Crystal, Space group, Theory, Result
Sc2TiSi, Pbcm, r²SCAN, unit cell volume (Z = 16) 1281 Å³
AgGaSe2, P3m1, rev-vdW-DF2, unit cell volume 105.4 Å³; number of formula units Z 1
PtPd2Cd, Cmmm, MACE-MPA-0 (machine-learned potential), cell volume V 132.1 Å³; number of atoms in the cell 8
MoNCl3, P-1, r2SCAN+rVV10, unit cell volume 489.6 Å³; number of atoms in the cell 20; volume per atom 24.48 Å³